First-principles data

| Compound | Space group | Method | Result |
|---|---|---|---|
| ScAgSn | F-43m, #216 | DFT (r2SCAN) | imaginary dielectric function ε2 (interband only) at 3 eV 15; imaginary dielectric function ε2 (interband only) at 5 eV 7.8 |
| ZrPdZnIn | F-43m, #216 | DFT (r2SCAN) | imaginary dielectric function ε2 (interband only) at 3 eV 13; imaginary dielectric function ε2 (interband only) at 5 eV 16 |
| Zr4Ni3Ir | Pmm2, #25 | DFT (r2SCAN) | imaginary dielectric function ε2 (interband only) at 0.5 eV 87; imaginary dielectric function ε2 (interband only) at 0.75 eV 58; imaginary dielectric function ε2 (interband only) at 1 eV 42; imaginary dielectric function ε2 (interband only) at 1.25 eV 32; imaginary dielectric function ε2 (interband only) at 1.5 eV 28; imaginary dielectric function ε2 (interband only) at 2 eV 22 |
| Rh4SnAs3 | Pm, #6 | DFT (r2SCAN) | imaginary dielectric function ε2 (interband only) at 3 eV 15; imaginary dielectric function ε2 (interband only) at 5 eV 13 |
| YRh6In5 | Cmmm, #65 | DFT (r2SCAN) | imaginary dielectric function ε2 (interband only) at 0.5 eV 41; imaginary dielectric function ε2 (interband only) at 0.75 eV 30; imaginary dielectric function ε2 (interband only) at 1 eV 27; imaginary dielectric function ε2 (interband only) at 1.25 eV 22; imaginary dielectric function ε2 (interband only) at 1.5 eV 20; imaginary dielectric function ε2 (interband only) at 2 eV 18 |
| LaMg2Sn2 | I4/mmm | DFT (r2SCAN) | imaginary dielectric function ε2 (interband only) at 0.5 eV 36; imaginary dielectric function ε2 (interband only) at 0.75 eV 31; imaginary dielectric function ε2 (interband only) at 1 eV 22; imaginary dielectric function ε2 (interband only) at 1.25 eV 15; imaginary dielectric function ε2 (interband only) at 1.5 eV 18; imaginary dielectric function ε2 (interband only) at 2 eV 17 |
| CaRh2In2 | P4/mbm, #127 | DFT (r2SCAN) | imaginary dielectric function ε2 (interband only) at 3 eV 11; imaginary dielectric function ε2 (interband only) at 5 eV 7.5 |
| Y4Se3S | Pm-3m, #221 | DFT (r2SCAN) | imaginary dielectric function ε2 (interband only) at 0.5 eV 4.8; imaginary dielectric function ε2 (interband only) at 0.75 eV 2.2; imaginary dielectric function ε2 (interband only) at 1 eV 1.8; imaginary dielectric function ε2 (interband only) at 1.25 eV 1.6; imaginary dielectric function ε2 (interband only) at 1.5 eV 1.6; imaginary dielectric function ε2 (interband only) at 2 eV 1.3 |
| Ti6ZnBi | P-6m2, #187 | DFT (r2SCAN) | imaginary dielectric function ε2 (interband only) at 0.5 eV 70; imaginary dielectric function ε2 (interband only) at 0.75 eV 56; imaginary dielectric function ε2 (interband only) at 1 eV 46; imaginary dielectric function ε2 (interband only) at 1.25 eV 34; imaginary dielectric function ε2 (interband only) at 1.5 eV 27; imaginary dielectric function ε2 (interband only) at 2 eV 21 |
| LaY2ScBi4 | P2/m, #10 | r2SCAN+rVV10 | imaginary dielectric function ε2 (interband only) at 0.5 eV 3.8; imaginary dielectric function ε2 (interband only) at 0.75 eV 2.9; imaginary dielectric function ε2 (interband only) at 1 eV 16; imaginary dielectric function ε2 (interband only) at 1.25 eV 16; imaginary dielectric function ε2 (interband only) at 1.5 eV 15; imaginary dielectric function ε2 (interband only) at 2 eV 14 |
| Y4Ru2Pd | R-3m, #166 | DFT (r2SCAN) | imaginary dielectric function ε2 (interband only) at 3 eV 10; imaginary dielectric function ε2 (interband only) at 5 eV 9.0 |
| Ta2FeB2 | Cmmm, #65 | DFT (r2SCAN) | imaginary dielectric function ε2 (interband only) at 0.5 eV 63; imaginary dielectric function ε2 (interband only) at 0.75 eV 52; imaginary dielectric function ε2 (interband only) at 1 eV 42; imaginary dielectric function ε2 (interband only) at 1.25 eV 38; imaginary dielectric function ε2 (interband only) at 1.5 eV 28; imaginary dielectric function ε2 (interband only) at 2 eV 22 |
| MnNi2 | I4_1/amd, #141 | DFT (r2SCAN) | imaginary dielectric function ε2 (interband only) at 0.5 eV 28; imaginary dielectric function ε2 (interband only) at 0.75 eV 27; imaginary dielectric function ε2 (interband only) at 1 eV 29; imaginary dielectric function ε2 (interband only) at 1.25 eV 28; imaginary dielectric function ε2 (interband only) at 1.5 eV 26; imaginary dielectric function ε2 (interband only) at 2 eV 22 |
| HoReB4 | Pbam, #55 | DFT (r2SCAN) | imaginary dielectric function ε2 (interband only) at 3 eV 13; imaginary dielectric function ε2 (interband only) at 5 eV 11 |
| BaZn | Pm-3m | DFT (r2SCAN) | imaginary dielectric function ε2 (interband only) at 0.5 eV 25; imaginary dielectric function ε2 (interband only) at 0.75 eV 24; imaginary dielectric function ε2 (interband only) at 1 eV 26; imaginary dielectric function ε2 (interband only) at 1.25 eV 17; imaginary dielectric function ε2 (interband only) at 1.5 eV 10; imaginary dielectric function ε2 (interband only) at 2 eV 14 |
| Ti4PdC2 | Cmcm, #63 | DFT (r2SCAN) | imaginary dielectric function ε2 (interband only) at 0.5 eV 65; imaginary dielectric function ε2 (interband only) at 0.75 eV 50; imaginary dielectric function ε2 (interband only) at 1 eV 41; imaginary dielectric function ε2 (interband only) at 1.25 eV 27; imaginary dielectric function ε2 (interband only) at 1.5 eV 18; imaginary dielectric function ε2 (interband only) at 2 eV 14 |
| Ca2RuZn3 | R-3m, #166 | DFT (r2SCAN) | imaginary dielectric function ε2 (interband only) at 3 eV 11; imaginary dielectric function ε2 (interband only) at 5 eV 3.4 |
| WMo8 | I4/mmm, #139 | DFT (r2SCAN) | imaginary dielectric function ε2 (interband only) at 3 eV 25; imaginary dielectric function ε2 (interband only) at 5 eV 23 |
| Ta4VRu3 | P4/mmm, #123 | DFT (r2SCAN) | imaginary dielectric function ε2 (interband only) at 3 eV 23; imaginary dielectric function ε2 (interband only) at 5 eV 16 |
| V2Ru3Pt3 | Pmmm | DFT (r2SCAN) | imaginary dielectric function ε2 (interband only) at 3 eV 26; imaginary dielectric function ε2 (interband only) at 5 eV 7.0 |
| NdFe2Ge2 | I4/mmm | DFT (r2SCAN) | imaginary dielectric function ε2 (interband only) at 0.5 eV 29; imaginary dielectric function ε2 (interband only) at 0.75 eV 26; imaginary dielectric function ε2 (interband only) at 1 eV 28; imaginary dielectric function ε2 (interband only) at 1.25 eV 27; imaginary dielectric function ε2 (interband only) at 1.5 eV 22; imaginary dielectric function ε2 (interband only) at 2 eV 14 |
| Y5AuSe4 | I4/m, #87 | DFT (r2SCAN) | imaginary dielectric function ε2 (interband only) at 0.5 eV 44; imaginary dielectric function ε2 (interband only) at 0.75 eV 32; imaginary dielectric function ε2 (interband only) at 1 eV 31; imaginary dielectric function ε2 (interband only) at 1.25 eV 20; imaginary dielectric function ε2 (interband only) at 1.5 eV 15; imaginary dielectric function ε2 (interband only) at 2 eV 8.5 |
| Cr3MnAl2 | P4mm, #99 | DFT (r2SCAN) | imaginary dielectric function ε2 (interband only) at 3 eV 17; imaginary dielectric function ε2 (interband only) at 5 eV 9.2 |
| Ca4Ni2CuC5 | C2/m, #12 | DFT (r2SCAN) | imaginary dielectric function ε2 (interband only) at 0.5 eV 13; imaginary dielectric function ε2 (interband only) at 0.75 eV 8.9; imaginary dielectric function ε2 (interband only) at 1 eV 7.8; imaginary dielectric function ε2 (interband only) at 1.25 eV 8.3; imaginary dielectric function ε2 (interband only) at 1.5 eV 9.9; imaginary dielectric function ε2 (interband only) at 2 eV 6.6 |
| Ta5WMo4 | P4/mmm | DFT (r2SCAN) | imaginary dielectric function ε2 (interband only) at 3 eV 19; imaginary dielectric function ε2 (interband only) at 5 eV 19 |
| La2ScAu4Al3 | P-4m2 | DFT (r2SCAN) | imaginary dielectric function ε2 (interband only) at 0.5 eV 77; imaginary dielectric function ε2 (interband only) at 0.75 eV 49; imaginary dielectric function ε2 (interband only) at 1 eV 25; imaginary dielectric function ε2 (interband only) at 1.25 eV 26; imaginary dielectric function ε2 (interband only) at 1.5 eV 23; imaginary dielectric function ε2 (interband only) at 2 eV 17 |
| Ba2Pt4Zn3Ga | P-4m2, #115 | DFT (r2SCAN) | imaginary dielectric function ε2 (interband only) at 0.5 eV 50; imaginary dielectric function ε2 (interband only) at 0.75 eV 31; imaginary dielectric function ε2 (interband only) at 1 eV 31; imaginary dielectric function ε2 (interband only) at 1.25 eV 26; imaginary dielectric function ε2 (interband only) at 1.5 eV 28; imaginary dielectric function ε2 (interband only) at 2 eV 15 |
| Ca2NiCu4Ga3 | P-4m2 | DFT (r2SCAN) | imaginary dielectric function ε2 (interband only) at 3 eV 4.8; imaginary dielectric function ε2 (interband only) at 5 eV 5.7 |
| Yb2Pd3Ga9 | C2/c | DFT (r2SCAN) | imaginary dielectric function ε2 (interband only) at 0.5 eV 42; imaginary dielectric function ε2 (interband only) at 0.75 eV 47; imaginary dielectric function ε2 (interband only) at 1 eV 41; imaginary dielectric function ε2 (interband only) at 1.25 eV 38; imaginary dielectric function ε2 (interband only) at 1.5 eV 38; imaginary dielectric function ε2 (interband only) at 2 eV 36 |
| Pd9PtSn2 | P4/mmm | DFT (r2SCAN) | imaginary dielectric function ε2 (interband only) at 3 eV 12; imaginary dielectric function ε2 (interband only) at 5 eV 5.7 |
| Ca3N | P63/mcm | r2SCAN+rVV10 | imaginary dielectric function ε2 (interband only) at 3 eV 2.6; imaginary dielectric function ε2 (interband only) at 5 eV 2.6 |
| Hf2TaGe6 | C222, #21 | DFT (r2SCAN) | imaginary dielectric function ε2 (interband only) at 0.5 eV 46; imaginary dielectric function ε2 (interband only) at 0.75 eV 31; imaginary dielectric function ε2 (interband only) at 1 eV 32; imaginary dielectric function ε2 (interband only) at 1.25 eV 29; imaginary dielectric function ε2 (interband only) at 1.5 eV 31; imaginary dielectric function ε2 (interband only) at 2 eV 30 |